Calculations on the Li interstitial in Be3 O4 Zn1 (I-42m) with DFT (r2SCAN) yield a change of the cell's net moment with one Li atom added of 0.00 μB.